DFT results

crystal & symmetry & case & functional & remark & result \\
\hline
rutile SnO2 & P42/mnm & Nb on Sn's site next to Sb on Sn's site & r²SCAN & - & relative energy of the most stable configuration found at 4.76 Å separation (q = +2, closest pair set to zero) -0.06 eV \\
α-Ge & - & arsenic–bismuth complex (As$_\text{Ge}$–Bi$_\text{Ge}$) & r²SCAN & - & relative energy of the most stable configuration found at 4.01 Å separation (q = +2, closest pair set to zero) -0.10 eV; relative energy of the most stable configuration found at 4.71 Å separation (q = +2, closest pair set to zero) -0.12 eV; relative energy of the most stable configuration found at 5.68 Å separation (q = +2, closest pair set to zero) -0.16 eV \\
c-BN & - & oxygen–silicon complex (O$_\text{N}$–Si$_\text{B}$) & r²SCAN & - & relative energy of the most stable configuration found at 2.99 Å separation (q = +2, closest pair set to zero) -0.27 eV \\
2H-MoS$_{2}$ & P6$_{3}$/mmc & chlorine–nitrogen complex (Cl$_\text{S}$–N$_\text{S}$) & r²SCAN & - & relative energy of the most stable configuration found at 4.44 Å separation (q = 0, closest pair set to zero) 0.26 eV; relative energy of the most stable configuration found at 4.77 Å separation (q = 0, closest pair set to zero) 0.51 eV \\
monoclinic HfO2 & P21/c & Sn on Hf's site next to Zr on Hf's site & r²SCAN & - & relative energy of the most stable configuration found at 4.54 Å separation (q = 0, closest pair set to zero) 0.01 eV \\
c-In$_{2}$O$_{3}$ & - & hafnium–tungsten complex (Hf$_\text{In}$–W$_\text{In}$) & r²SCAN & Hf_In–W_In(+4) may not be converged & relative energy of the most stable configuration found at 5.08 Å separation (q = +4, closest pair set to zero) -0.10 eV; relative energy of the most stable configuration found at 5.13 Å separation (q = +4, closest pair set to zero) -0.15 eV \\
zinc-blende AlAs & - & silicon–silicon complex (Si$_\text{Al}$–Si$_\text{Al}$) & r²SCAN & - & relative energy of the most stable configuration found at 5.68 Å separation (q = +2, closest pair set to zero) -0.11 eV \\
monoclinic Ga$_{2}$O$_{3}$ & - & sulfur–silicon complex (S$_\text{O}$–Si$_\text{Ga}$) & r²SCAN & - & relative energy of the most stable configuration found at 3.3 Å separation (q = +1, closest pair set to zero) -0.40 eV; relative energy of the most stable configuration found at 3.55 Å separation (q = +1, closest pair set to zero) -0.41 eV; relative energy of the most stable configuration found at 4.29 Å separation (q = +1, closest pair set to zero) -0.56 eV; relative energy of the most stable configuration found at 4.49 Å separation (q = +1, closest pair set to zero) -0.47 eV \\
rhombohedral LaAlO$_{3}$ & - & nitrogen–vacancy complex (N$_\text{O}$–V$_\text{O}$) & r²SCAN & - & relative energy of the most stable configuration found at 3.57 Å separation (q = +1, closest pair set to zero) 0.42 eV; relative energy of the most stable configuration found at 4.03 Å separation (q = +1, closest pair set to zero) 0.43 eV; relative energy of the most stable configuration found at 4.56 Å separation (q = +1, closest pair set to zero) 0.34 eV; relative energy of the most stable configuration found at 4.74 Å separation (q = +1, closest pair set to zero) 0.35 eV; relative energy of the most stable configuration found at 4.93 Å separation (q = +1, closest pair set to zero) 0.34 eV; relative energy of the most stable configuration found at 5.36 Å separation (q = +1, closest pair set to zero) 0.27 eV \\
zinc-blende InP & - & beryllium–carbon complex (Be$_\text{In}$–C$_\text{P}$) & r²SCAN & - & relative energy of the most stable configuration found at 4.9 Å separation (q = -2, closest pair set to zero) -0.35 eV \\
β-Si$_{3}$N$_{4}$ & - & aluminum–boron complex (Al$_\text{Si}$–B$_\text{Si}$) & r²SCAN & - & relative energy of the most stable configuration found at 3.89 Å separation (q = -2, closest pair set to zero) -0.08 eV \\
cubic diamond (C) & - & magnesium–silicon complex (Mg$_\text{C}$–Si$_\text{C}$) & r²SCAN & - & relative energy of the most stable configuration found at 2.52 Å separation (q = -2, closest pair set to zero) -1.95 eV; relative energy of the most stable configuration found at 2.95 Å separation (q = -2, closest pair set to zero) -1.86 eV; relative energy of the most stable configuration found at 3.56 Å separation (q = -2, closest pair set to zero) -1.52 eV \\
diamond cubic Si & Fd-3m & Ge on Si's site next to Ge on Si's site & r²SCAN & - & relative energy of the most stable configuration found at 3.85 Å separation (q = 0, closest pair set to zero) 0.00 eV; relative energy of the most stable configuration found at 4.52 Å separation (q = 0, closest pair set to zero) 0.00 eV; relative energy of the most stable configuration found at 5.45 Å separation (q = 0, closest pair set to zero) 0.00 eV \\